La2NiZnS6 in R-3
functional: PBE
unit cell volume (hexagonal axes): 600.3 Å³
number of formula units Z: 3
volume per atom: 20.01 Å³

CaO2 in Pa-3
functional: r2SCAN+D4
unit cell volume: 158.9 Å³
number of formula units Z: 4
volume per atom: 13.24 Å³

PbTe2 in I4/mcm
functional: r2SCAN-L
unit cell volume (Z = 4): 407.5 Å³
volume per atom: 33.96 Å³

SrAlSiH in P3m1
functional: PBEsol
unit cell volume (Z = 1): 73.27 Å³

tetragonal AIS
functional: rev-vdW-DF2
unit cell volume (16 atoms): 394.7 Å³

Hf3Pt2Ni in P21/m
functional: r2SCAN+rVV10
unit cell volume: 211.6 Å³
number of atoms in the cell: 12

Ca2SbH in P4/nmm
functional: r2SCAN+rVV10
unit cell volume: 180.1 Å³
number of atoms in the cell: 8
volume per atom: 22.51 Å³

Ti2Re in P-3m1
functional: PBEsol
unit cell volume: 45.69 Å³
number of atoms in the cell: 3